Computed values

MnBeZn₂O₄ (I4̄2m) was studied in MS1 (remark: another spin order may be lower), where its magnetic moment equals 5.00 μB per formula unit.
Within r2SCAN+rVV10, CdIn₂As₂Te (P3m1) is found to have a total spin moment of 0.00 μB per formula unit.